Simulation summary

With r2SCAN+rVV10, we obtain for P63mc ZnO(0001)A on P63/mmc GaS(0001), fit 2 a work of separation of 0.591 J/m² and a shortest distance across of 1.94 Å. With r2SCAN+rVV10, we obtain for orthorhombic CrB(010) grown on cubic LaSb(100) a work of separation of 2.41 J/m², a shortest distance across of 2.41 Å and a contact potential of 0.30 eV. Calculations on trigonal Ta2C(0001) grown on hexagonal GaN(10-10) with r2SCAN+rVV10 (remark: this method failed a lab check: work of separation) yield a work of separation of 3.88 J/m². With r2SCAN+rVV10, we obtain for P63/mmc Mg(0001) on P63/mmc MoSe2(0001) (remark: this method failed a lab check: work of separation) a work of separation of 0.446 J/m².